Compound, Space group, Method, Remark, Result
B2NP, P3m1, PET-OMat-S (machine-learned potential), -, unit cell volume 35.21 Å³; number of formula units Z 1
Al2 Ga2 In1 N5, "Cm, monoclinic", PET-OMat-S (machine-learned potential), -, unit cell volume 240.8 Å³; number of formula units Z 2
BaCu2P4, I4/mmm, BEEF-vdW, -, cell volume (Z = 2) 274.2 Å³
In3AlSb2As2, P3m1, DFT (PBEsol), -, unit cell volume 239.6 Å³; number of formula units Z 1
wurtzite SnC, P63mc, DFT (PBEsol), -, cell volume V (Z = 2) 66.36 Å³
chromium heminitride, "I4₁/amd, tetragonal", DFT (r2SCAN), -, unit cell volume (12 atoms) 111.9 Å³; volume per atom 9.322 Å³
B4 Rh5, "P6₃/mmc, hexagonal", DFT (r2SCAN), -, cell volume (Z = 2) 194.1 Å³; volume per atom 10.78 Å³
Al1 Cu1 Pt3 Ti1, "Amm2, orthorhombic", SOGGA, -, conventional cell volume (Z = 2) 171.4 Å³; volume per atom 14.28 Å³
Al1 Nb1 Zr1, "P4/nmm, tetragonal", DFT (r2SCAN), -, unit-cell volume (Z = 2) 116.4 Å³
CoAs, Pnma, DFT (r2SCAN), -, volume of the conventional unit cell (8 atoms) 105.7 Å³
Ca3 Ir1 O6, "R-3, rhombohedral", DFT (r2SCAN), -, "volume of the conventional unit cell (hexagonal axes, Z = 6) 828.6 Å³"
Ti5In3, Cmmm, DFT (r2SCAN), -, unit cell volume (Z = 2) 297.3 Å³
Ba5 P2 Pb1, "I4/mcm, tetragonal", r2SCAN+rVV10, -, conventional cell volume 1223 Å³; number of formula units Z 4; volume per atom 38.22 Å³
Mg1 O4 Sc2, "Fd-3m, cubic", PET-MAD-S 1.6 (machine-learned potential), -, unit cell volume 668.9 Å³; number of atoms in the cell 56
Cu1 Ge1 In1 S4, "I-4, tetragonal", hybrid DFT (HSE06), -, unit-cell volume 318.7 Å³; number of formula units Z 2
ordered Si₀.₅Sn₀.₅, "Fmmm, orthorhombic", GFN1-xTB (tight binding), doubtful: it relaxed to a cell whose proportions differ from the given one's by over 8%, volume of the unit cell (16 atoms) 444.9 Å³